Calculated properties

Ga3AlP4 (I-42m, no. 121) by ensemble Monte Carlo (on r2SCAN's valleys corrected by HSE06) → drop in electron drift velocity from its peak to its value at twice the peak field 13 %, peak drift velocity v_p of electrons 1.02 10⁷ cm/s, field E at which electron v_d reaches 90% of v_max 70 kV/cm, Monte Carlo electron mobility along the field 320 cm²/Vs, ensemble-averaged electron energy at a field strength of 100 kV/cm 0.157 eV, electron ⟨v⟩ over the first 50 nm travelled at F = 100 kV/cm 1.06 10⁷ cm/s
K2GeSe3 (P-1, no. 2) by ensemble Monte Carlo (on r2SCAN's valleys corrected by HSE06) (remark: with couplings borrowed from higher states) → drop in electron drift velocity from its peak to its value at twice the peak field 10 %, peak drift velocity v_p of electrons 0.38 10⁷ cm/s, field E at which electron v_d reaches 90% of v_max 410 kV/cm, Monte Carlo electron mobility along the field 13 cm²/Vs, ensemble-averaged electron energy at a field strength of 20 kV/cm 0.045 eV, electron ⟨v⟩ over the first 50 nm travelled at F = 20 kV/cm 0.02 10⁷ cm/s